BaPd$_{2}$O$_{3}$ (No. 141) | r²SCAN | mean Bader basin volume (Ba) 24.5 Å³ | mean Bader basin volume (Pd) 16.9 Å³ | mean Bader basin volume (O) 12.0 Å³
ordered SnSe$_{1.5}$S$_{0.5}$ (No. 2) | r²SCAN+rVV10 | mean Bader basin volume (Sn) 16.0 Å³ | mean Bader basin volume (Se) 31.5 Å³ | mean Bader basin volume (S) 29.2 Å³
V$_{3}$Cr$_{2}$Ru (No. 123) | r²SCAN | mean Bader basin volume (V) 10.7 Å³ | mean Bader basin volume (Cr) 13.6 Å³ | mean Bader basin volume (Ru) 17.9 Å³
MgNi9Ge2 (P4/mmm) | r²SCAN | mean Bader basin volume (Mg) 4.8 Å³ | mean Bader basin volume (Ni) 11.7 Å³ | mean Bader basin volume (Ge) 12.3 Å³
Ti$_{3}$Ta$_{2}$Rh (No. 65) | r²SCAN | mean Bader basin volume (Ti) 10.8 Å³ | mean Bader basin volume (Ta) 22.0 Å³ | mean Bader basin volume (Rh) 21.7 Å³
ZnIn2TeS3 (P2/m) | r²SCAN+rVV10 | mean Bader basin volume (Zn) 14.4 Å³ | mean Bader basin volume (In) 18.4 Å³ | mean Bader basin volume (Te) 40.5 Å³ | mean Bader basin volume (S) 28.7 Å³
KCuF$_{3}$ (No. 127) | r²SCAN+U | mean Bader basin volume (K) 17.8 Å³ | mean Bader basin volume (Cu) 8.7 Å³ | mean Bader basin volume (F) 13.4 Å³
Sr$_{3}$Ca$_{5}$Mn$_{7}$FeO$_{24}$ (No. 8) | r²SCAN+U | mean Bader basin volume (Sr) 14.4 Å³ | mean Bader basin volume (Ca) 11.2 Å³ | mean Bader basin volume (Mn) 6.5 Å³ | mean Bader basin volume (Fe) 6.5 Å³ | mean Bader basin volume (O) 11.5 Å³
Sc6Ni16Ga7 (Fm-3m) | r²SCAN | mean Bader basin volume (Sc) 11.5 Å³ | mean Bader basin volume (Ni) 14.3 Å³ | mean Bader basin volume (Ga) 13.3 Å³
KYbW$_{2}$O$_{8}$ (No. 15) | r²SCAN | mean Bader basin volume (K) 18.0 Å³ | mean Bader basin volume (Yb) 12.0 Å³ | mean Bader basin volume (W) 9.1 Å³ | mean Bader basin volume (O) 13.3 Å³
VCr$_{2}$Pt$_{9}$ (No. 123) | r²SCAN | mean Bader basin volume (V) 9.0 Å³ | mean Bader basin volume (Cr) 9.5 Å³ | mean Bader basin volume (Pt) 16.6 Å³
Li$_{2}$AgReCl$_{8}$ (No. 10) | r²SCAN+rVV10 | mean Bader basin volume (Li) 3.7 Å³ | mean Bader basin volume (Ag) 17.6 Å³ | mean Bader basin volume (Re) 13.0 Å³ | mean Bader basin volume (Cl) 27.8 Å³